According to r2SCAN+U+rVV10, without spin-orbit coupling, averaged at 300 K, over all directions, Be2Ni3O8 in R-3m has an average effective mass of holes of 5.86 m0.